DFT results

compound, space group, functional, DOS at EF [per eV per atom]
HfNb4Sb4, No. 87, r2SCAN, 0.43
ErWC2, No. 62, r2SCAN, 0.28
Y6Mg23As, Fm-3m, r2SCAN, 0.56
LaCr2Si2C, No. 123, r2SCAN, 0.45
YCuSi, No. 109, r2SCAN, 0.58
Pr2Ni12As7, No. 174, r2SCAN, 0.46
Ca2Pd4CuAs3, No. 115, r2SCAN, 0.47
V5Pd4Pt, No. 123, r2SCAN, 1.00